Within DFT (r2SCAN), Ti3Ta2Ge3 [P63/mcm] is found to have a field gradient Vzz (Ti) of -3.65 ×10²¹ V/m², a field gradient's asymmetry (Ti) of 0.06, a quadrupole coupling size (Ti) of 21.8 MHz, a highest NQR line (Ti) of 4.67 MHz, a field gradient Vzz (Ta) of -16.2 ×10²¹ V/m² and a field gradient's asymmetry (Ta) of 0.00.
Within hybrid DFT (HSE06), tetragonal spinel Cu2GeO4 is found to have a computed least direct gap of 4.03 eV.